With r2SCAN, we obtain for TiCrNaS₄ (space group Cm) an energy separation to the next valence band of the same spin of 0.08 eV.
Calculations on CrPSe₄ (space group P-1) with r2SCAN+rVV10 yield an energy separation to the next valence band of the same spin of 0.00 eV.
With r2SCAN+U, we obtain for Ni₅P₄O₁₆ (space group P-1) an energy separation to the next valence band of the same spin of 0.01 eV.
With r2SCAN, we obtain for Ce₄NS₃Cl₃ (space group Cmc2₁) an energy separation to the next valence band of the same spin of 0.00 eV and an energy spacing ΔE between the α- and β-spin valence-band tops of 0.05 eV.